Calculated properties

| Compound | Symmetry | Theory | Result |
|---|---|---|---|
| Mn2Mg11O13 | Immm | r2SCAN+U | mean Bader basin volume (Mg) 4.5 Å³; mean Bader basin volume (Mn) 9.1 Å³; mean Bader basin volume (O) 13.9 Å³ |
| Al3Cu3Ni2 | P-62m | EAM (force field) | lowest optical phonon at the zone centre (negative if imaginary) 56.13 cm⁻¹ |